{"compound": "KCr(CO3)2", "space_group": "R-3", "method": "r2SCAN", "volume of the conventional unit cell (hexagonal axes) [Å³]": 358.5, "number of atoms in the cell": 30, "volume per atom [Å³]": 11.95}
{"compound": "A15 V3Ge", "space_group": "Pm-3n", "method": "PBEsol", "volume of the conventional unit cell [Å³]": 105.0, "number of atoms in the cell": 8}
{"compound": "VIr2", "space_group": "Cmcm", "method": "r2SCAN", "volume of the conventional unit cell [Å³]": 165.3, "number of atoms in the cell": 12}
{"compound": "MnIrPtAl", "space_group": "F-43m", "method": "LDA", "volume of the conventional unit cell (16 atoms) [Å³]": 216.9}
{"compound": "Hf2ZnN", "space_group": "R-3m", "method": "PBEsol", "volume of the conventional unit cell (hexagonal axes, 12 atoms) [Å³]": 181.5, "volume per atom [Å³]": 15.13}
{"compound": "TaTiW2", "space_group": "P42/mmc", "method": "EAM (force field)", "volume of the conventional unit cell [Å³]": 267.3, "number of atoms in the cell": 16, "volume per atom [Å³]": 16.70}
{"compound": "W2MoReTe8", "space_group": "Pm", "method": "PBE+D3(BJ)", "volume of the conventional unit cell [Å³]": 294.1, "number of atoms in the cell": 12}
{"compound": "cubic perovskite CsCaCl3", "space_group": "Pm-3m", "method": "HSE06+D3", "volume of the conventional unit cell [Å³]": 153.4, "number of formula units Z": 1}
{"compound": "In3BP2Sb2", "space_group": "Pm", "method": "PBEsol", "volume of the conventional unit cell [Å³]": 181.9, "number of atoms in the cell": 8}
{"compound": "Li5Ta6Se12", "space_group": "P-31m", "method": "r2SCAN", "volume of the conventional unit cell (Z = 1) [Å³]": 434.5, "volume per atom [Å³]": 18.89}
{"compound": "ScCuS2", "space_group": "R-3m", "method": "LDA", "volume of the conventional unit cell (hexagonal axes) [Å³]": 246.0, "number of formula units Z": 3}
{"compound": "Pt10InGa", "space_group": "C2/m", "method": "HSE06", "volume of the conventional unit cell [Å³]": 369.1, "number of formula units Z": 2}
{"compound": "ZrTiS2Se2", "space_group": "P-3m1", "method": "PBE+D3(BJ)", "volume of the conventional unit cell (6 atoms) [Å³]": 125.7}
{"compound": "C40 VSi2", "space_group": "P6422", "method": "HISS", "volume of the conventional unit cell (9 atoms) [Å³]": 109.2}
{"compound": "Na3In3GeI8", "space_group": "R-3m", "method": "r2SCAN+rVV10", "volume of the conventional unit cell (hexagonal axes) [Å³]": 1728, "number of atoms in the cell": 45}
{"compound": "LaAl2Ga2", "space_group": "P-3m1", "method": "PBEsol", "volume of the conventional unit cell [Å³]": 111.6, "number of formula units Z": 1}
{"compound": "YScS3", "space_group": "Pnma", "method": "r2SCAN", "volume of the conventional unit cell [Å³]": 426.0, "number of formula units Z": 4, "volume per atom [Å³]": 21.30}
{"compound": "SrZn2", "space_group": "I41/amd", "method": "PET-MAD-S 1.6 (machine-learned potential)", "volume of the conventional unit cell (12 atoms) [Å³]": 300.0, "volume per atom [Å³]": 25.00}
{"compound": "Y2AgAu3In2", "space_group": "P-4m2", "method": "PBEsol", "volume of the conventional unit cell [Å³]": 163.0, "number of formula units Z": 1}
{"compound": "LaTh2", "space_group": "Immm", "method": "r2SCAN", "volume of the conventional unit cell [Å³]": 198.3, "number of formula units Z": 2, "volume per atom [Å³]": 33.05}
{"compound": "Zr2TiS2Se4", "space_group": "C2/m", "method": "optPBE-vdW", "volume of the conventional unit cell [Å³]": 440.9, "number of atoms in the cell": 18}
{"compound": "Mg3S2Te", "space_group": "P63mc", "method": "AM05", "volume of the conventional unit cell [Å³]": 318.7, "number of atoms in the cell": 12}
{"compound": "berndtite (SnS2)", "space_group": "P-3m1", "method": "PBE+D3(BJ)", "volume of the conventional unit cell [Å³]": 67.55, "number of formula units Z": 1, "volume per atom [Å³]": 22.52}
{"compound": "Hf3TiO8", "space_group": "Pm-3m", "method": "rev-vdW-DF2", "volume of the conventional unit cell (12 atoms) [Å³]": 124.8}